{"compound": "Sn2Al4IrCe", "space_group": "P4/mmm", "method": "mBEEF", "calculated electronic band gap [eV]": 0.00}
{"compound": "YHoO2Te", "space_group": "P21/m", "method": "HSE06", "remark": "4f levels left out", "calculated electronic band gap [eV]": 2.63}
{"compound": "Pt7Pd5", "space_group": "C2/m", "method": "HSE06", "calculated electronic band gap [eV]": 0.00}
{"compound": "Hf2PbBaO6", "space_group": "Pmm2", "system": "applied [001]–[010] shear of +6.75%", "method": "HSE06@PBE", "calculated electronic band gap [eV]": 4.95}
{"compound": "MoWN4", "space_group": "P-6m2", "system": "+3% biaxial strain in the (11-20) plane", "method": "PBE0", "remark": "doubtful: the step to a band edge, which was taken from another method's bands, may not hold here", "calculated electronic band gap [eV]": 2.01}
{"compound": "CsSCN", "space_group": "Pnma", "method": "r2SCAN+rVV10", "calculated electronic band gap [eV]": 4.65}
{"compound": "Zn2NiBa2", "space_group": "R-3m", "method": "r2SCAN", "calculated electronic band gap [eV]": 0.00}
{"compound": "α-quartz GeO2", "measured": "band gap 6.6 eV (hexagonal, quartz type)", "method": "HSE06", "calculated electronic band gap [eV]": 5.50}
{"compound": "RhFe4Nb", "space_group": "F-43m", "method": "HSE06", "calculated electronic band gap [eV]": 0.00}
{"compound": "KNaRe2O8", "space_group": "C2/m", "method": "r2SCAN", "calculated electronic band gap [eV]": 4.75}
{"compound": "CdCN2", "space_group": "R-3m", "system": "+1% biaxial strain in the (0001) plane", "method": "evGW0@r2SCAN", "calculated electronic band gap [eV]": 3.99}
{"compound": "C5H6ClN3O3", "space_group": "P21/c", "method": "HSE06", "calculated electronic band gap [eV]": 3.69}
{"compound": "Cr2MnGeS6", "space_group": "R3", "method": "r2SCAN", "calculated electronic band gap [eV]": 0.46}
{"compound": "RuSm2Ge2", "space_group": "C2/m", "method": "r2SCAN", "remark": "4f levels left out", "calculated electronic band gap [eV]": 0.00}
{"compound": "CrRb3H6", "space_group": "Fm-3m", "method": "HSE06", "calculated electronic band gap [eV]": 4.85}
{"compound": "Cr3B7O13I boracite", "method": "HSE06", "calculated electronic band gap [eV]": 3.84}
{"compound": "NOIF4", "space_group": "I4cm", "system": "under 1 GPa", "method": "HSE06+D3", "calculated electronic band gap [eV]": 2.07}
{"compound": "AuPtRb2O4", "space_group": "Amm2", "method": "HSE06", "calculated electronic band gap [eV]": 1.70}
{"compound": "GaNiMg2O6", "space_group": "R3", "system": "(0001) in-plane biaxial strain of -0.5%", "method": "PBEsol+DMFT", "calculated electronic band gap [eV]": 0.00}
{"compound": "CdHg3Te4", "space_group": "P-43m", "method": "HSE06", "remark": "without spin-orbit coupling", "calculated electronic band gap [eV]": 0.27}
{"compound": "LaInO3", "space_group": "Pnma", "system": "on the lattice of LaMnO3", "method": "LAK", "calculated electronic band gap [eV]": 5.15}
{"compound": "ZnPt2Rh", "space_group": "C2/m", "method": "WC", "calculated electronic band gap [eV]": 0.00}
{"compound": "Ga4As3Sb", "space_group": "Amm2", "measured": "GaAs0.75Sb0.25 (alloy, F-43m): band gap 1.08 eV (film, 300 K, photoemission)", "method": "HSE12s", "calculated electronic band gap [eV]": 0.66}
{"compound": "TiFeAl2", "space_group": "F-43m", "method": "HSE06", "calculated electronic band gap [eV]": 0.00}